Computed values

Crystal  Symmetry  Method  Result
CaFe2O4-type Dy2BaO4  -  DFT-HSE06  high-frequency dielectric constant ε_∞ 3.85; refractive index (RI) 1.96; birefringence 0.029; reflectance in the transparent region below the gap 0.106; α_el 12.7 Å³ per formula unit
KClO4  Pnma, no. 62  revPBE  high-frequency dielectric constant ε_∞ 2.01
RbNiC2N2Cl  I4/mmm, no. 139  DFT-HSE06  high-frequency dielectric constant ε_∞ 2.87; refractive index (RI) 1.69; birefringence 0.036; reflectance in the transparent region below the gap 0.066; α_el 12.5 Å³ per formula unit
Ge2SiAs3  C2/m, no. 12  DFT-HSE06  high-frequency dielectric constant ε_∞ 10.9; refractive index (RI) 3.30; birefringence 0.407; reflectance in the transparent region below the gap 0.287; α_el 25.7 Å³ per formula unit